Calculations on a random solid solution of NiSiGe (Ge content 25%) in Pnma, No. 62 with r2SCAN yield a mixing energy of 8.8 meV/atom, an interaction parameter of 0.093 eV per shared site, a density of 6.63 g/cm³ and a volume above Vegard's law of 0.2 %.
With r2SCAN, we obtain for a random alloy of LaV0.5As0.5O4 in P21/c a mixing energy of -0.1 meV/atom, an interaction parameter of -0.003 eV per shared site, a density of 5.29 g/cm³ and a volume above Vegard's law of 0.0 %.
Calculations on a random alloy of CuAl0.233Rh0.767O2 in R-3m with r2SCAN yield a mixing energy of 2.3 meV/atom, an interaction parameter of 0.052 eV per shared site, a density of 6.66 g/cm³ and a volume above Vegard's law of 0.0 %.
With r2SCAN, we obtain for a random solid solution of Ir0.254Pt0.746 in Fm-3m, No. 225 a mixing energy of 50.7 meV/atom, an interaction parameter of 0.268 eV per shared site, a density of 21.5 g/cm³ and a volume above Vegard's law of 0.0 %.
With r2SCAN, we obtain for a random solid solution of MgSi0.25Ge0.75N2 in Pna21, No. 33 a mixing energy of 5.3 meV/atom, an interaction parameter of 0.113 eV per shared site, a density of 4.13 g/cm³ and a volume above Vegard's law of 0.0 %.
Calculations on a random solid solution of Hf0.625Cr0.375O2 in P21/c, No. 14 with r2SCAN yield a mixing energy of 64.5 meV/atom, an interaction parameter of 0.826 eV per shared site and a density of 8.52 g/cm³.
With r2SCAN, we obtain for a random solid solution of Ba2LaRu0.5Bi0.5O6 in P-1, No. 2 a mixing energy of 5.6 meV/atom, an interaction parameter of 0.226 eV per shared site and a density of 6.75 g/cm³.
With r²SCAN+rVV10, we obtain for a random solid solution of Ge0.629Pb0.371Te in R3m, No. 160 a mixing energy of 31.7 meV/atom, an interaction parameter of 0.271 eV per shared site, a density of 6.85 g/cm³ and a volume above Vegard's law of 2.3 %.
With r²SCAN+U, we obtain for a random alloy of CaCr0.5Al1.5O4 in Pnma a mixing energy of 3.1 meV/atom, an interaction parameter of 0.058 eV per shared site, a density of 4.20 g/cm³ and a volume above Vegard's law of 0.1 %.
Calculations on a random solid solution of CuGa(Te0.25S0.75)2 in I-42d, No. 122 with r²SCAN+rVV10 yield a mixing energy of 43.2 meV/atom, an interaction parameter of 0.460 eV per shared site, a density of 5.01 g/cm³ and a volume above Vegard's law of 0.0 %.
Calculations on a random solid solution of Ba3VAsO8 in R-3m, No. 166 with r2SCAN yield a mixing energy of -0.6 meV/atom, an interaction parameter of -0.016 eV per shared site, a density of 5.37 g/cm³ and a volume above Vegard's law of 0.0 %.
With r2SCAN, we obtain for a random solid solution of Sc0.5Mg0.5Se in Fm-3m, No. 225 a mixing energy of 42.2 meV/atom, an interaction parameter of 0.337 eV per shared site, a density of 4.60 g/cm³ and a volume above Vegard's law of 0.3 %.
Calculations on a random solid solution of Ta2O4.833Se0.167 in C2/c, No. 15 with r2SCAN yield a mixing energy of 61.8 meV/atom, an interaction parameter of 2.685 eV per shared site, a density of 8.68 g/cm³ and a volume above Vegard's law of 0.5 %.
With r²SCAN+U, we obtain for a random alloy of BiFe0.625Al0.375O3 in R3c a mixing energy of 12.5 meV/atom, an interaction parameter of 0.266 eV per shared site, a density of 8.33 g/cm³ and a volume above Vegard's law of 0.5 %.
With r²SCAN+U, we obtain for a random alloy of Y0.5Ca0.5TiO3 in Pnma a mixing energy of -2.8 meV/atom, an interaction parameter of -0.056 eV per shared site, a net spin moment of 0.10 μB/atom, a density of 4.66 g/cm³ and a volume above Vegard's law of 0.2 %.
Calculations on a random alloy of Sc0.25Y0.75AlO3 in Pnma with r2SCAN yield a mixing energy of 13.2 meV/atom, an interaction parameter of 0.351 eV per shared site, a density of 5.09 g/cm³ and a volume above Vegard's law of 0.3 %.